DFT results

We ran PET-OMat-S (machine-learned potential) on GaAl₄N₅ (Immm) and found that its unit cell volume is 173.6 Å³, its number of atoms in the cell is 20 and its volume per atom is 8.680 Å³.

When Bi₇PdSb₂₄S₄₈ (P1) is calculated with r2SCAN+rVV10, the cell volume is 1993 Å³ and the number of formula units Z is 1.

We ran r2SCAN+D3(BJ) on C₁₀H₁₂O₈ (P1̄) and found that its unit-cell volume is 282.1 Å³, its number of formula units Z is 1 and its volume per atom is 9.403 Å³.

We ran MACE-MPA-0 (machine-learned potential) on Cd3ZnSe4 (P3m1) and found that its unit cell volume is 228.4 Å³ and its number of formula units Z is 1.

When Zn₅S₃Se₂ (R3m) is calculated with DFT (PBE), the volume of the conventional unit cell (hexagonal axes) is 646.4 Å³ and the number of formula units Z is 3.

We ran PET-MAD-S 1.6 (machine-learned potential) on pyrite-type platinum pernitride and found that its volume of the conventional unit cell is 112.4 Å³ and its number of atoms in the cell is 12.

When B3 beryllium sulphide is calculated with DFT (PBE), the volume of the unit cell (Z = 4) is 115.8 Å³.

When LiLaO₂ (P3m1) is calculated with r2SCAN meta-GGA, the unit cell volume (4 atoms) is 62.56 Å³.

When Ag₂ZnSiO₄ (Pc) is calculated with r2SCAN meta-GGA, the unit cell volume is 207.7 Å³ and the number of atoms in the cell is 16.

We ran r2SCAN meta-GGA on KSrGeF₇ (C2) and found that its conventional cell volume is 619.6 Å³ and its number of atoms in the cell is 40.

We ran r2SCAN meta-GGA on Li₅AuN₂ (P3̄m1) and found that its unit cell volume (Z = 1) is 90.32 Å³.

When Sr₂CaI₆ (P6̄2m) is calculated with MACE-MPA-0 (machine-learned potential), the unit cell volume (9 atoms) is 339.3 Å³ and the volume per atom is 37.70 Å³.

We ran r2SCAN meta-GGA on Lu₄C₇ (P2₁/c) and found that its unit cell volume (Z = 2) is 292.4 Å³.

We ran PET-OMAD-S (machine-learned potential) on In₂Ga₃As₄Sb (R3m) and found that its conventional cell volume (hexagonal axes) is 781.1 Å³ and its number of formula units Z is 3.

When TiNbAlC (P6̄m2) is calculated with DFT (PBEsol), the volume of the unit cell (8 atoms) is 111.2 Å³.

We ran r2SCAN meta-GGA on Sc₂Ga₃N₅ (Imm2) and found that its unit cell volume is 250.8 Å³ and its number of atoms in the cell is 20.

When MoReS₄ (Pm) is calculated with r2SCAN+rVV10, the volume of the conventional unit cell (Z = 1) is 107.3 Å³ and the volume per atom is 17.89 Å³.

We ran r2SCAN meta-GGA on Ga2Si (P63/mmc) and found that its cell volume V (6 atoms) is 126.4 Å³ and its volume per atom is 21.07 Å³.

We ran DFT (PBEsol) on Sc₃AlN₄ (P4̄3m) and found that its unit-cell volume is 106.0 Å³ and its number of atoms in the cell is 8.

When La₂ZrO₅ (Pnma) is calculated with DFT (PBEsol), the cell volume V (Z = 4) is 489.6 Å³ and the volume per atom is 15.30 Å³.

When PtCuAl₃ (P3m1) is calculated with DFT (PBEsol), the cell volume V (Z = 1) is 76.75 Å³.

When Nb₃Rh (Fm3̄m) is calculated with HISS, the volume of the conventional unit cell is 262.6 Å³ and the number of atoms in the cell is 16.

When La₈Ga₁₆O₃₅Se (Cm) is calculated with r2SCANh, the conventional cell volume (Z = 2) is 1642 Å³ and the volume per atom is 13.68 Å³.

We ran DFT (PBEsol) on BaZrPb₂S₇ (Imma) and found that its unit-cell volume (Z = 4) is 1115 Å³.

We ran DFT (PBE) on corundum-type indium(III) oxide (R3̄c) and found that its unit cell volume (hexagonal axes) is 394.7 Å³, its number of formula units Z is 6 and its volume per atom is 13.16 Å³.

When BaCoNiP₂ (I4̄m2) is calculated with r2SCAN meta-GGA, the conventional cell volume is 181.0 Å³ and the number of formula units Z is 2.

We ran vdW-DF-cx on Hf₂TiC₃ (P3̄m1) and found that its conventional cell volume is 69.42 Å³ and its number of formula units Z is 1.

We ran r2SCAN meta-GGA on BiCd₂O₂(PO₄) (P2₁2₁2₁) and found that its unit cell volume is 566.8 Å³, its number of formula units Z is 4 and its volume per atom is 14.17 Å³.

When CaPd₂Si₂ (I4/mmm) is calculated with DFT (PBEsol), the conventional cell volume (Z = 2) is 170.7 Å³.

When TiCuAg3Al (Amm2) is calculated with SOGGA, the cell volume (12 atoms) is 181.6 Å³.

When C14 TaMn₂ is calculated with DFT-LDA (remark: doubtful), the cell volume (Z = 4) is 148.6 Å³ and the volume per atom is 12.39 Å³.

We ran revTPSS on vacancy-ordered double perovskite cesium hexachlorozirconate and found that its unit cell volume (36 atoms) is 1208 Å³.